Calculated properties

r2SCAN+rVV10 run on wurtzite MgTe in P63mc finished: cell volume = 133.6 Å³, number of formula units Z = 2
r2SCAN+rVV10 run on gallium titanium oxide Ga2Ti7O6 in C2/m finished: unit cell volume (30 atoms) = 351.9 Å³
r²SCAN run on CaGe2O3 in Pnma finished: unit cell volume = 362.6 Å³, number of formula units Z = 4
PBEsol run on magnesium antimonide Mg2Sb in Fm-3m finished: cell volume = 321.8 Å³, number of atoms in the cell = 12